Within r2SCAN+rVV10, W3Cl2F14 in P-1 is found to have a net magnetic moment μ of 0.00 μB per atom.

CrAu4 in I4/m was studied in r2SCAN, where its net magnetic moment μ equals 0.00 μB per atom.

Within r2SCAN, Fe2CoPt4Cu in P4mm is found to have a net magnetic moment μ of 1.22 μB per atom.

Within TASK, MnRh2Ga in I4/mmm (constrained to the VRh2Ga lattice) is found to have a net magnetic moment μ of 1.07 μB per atom.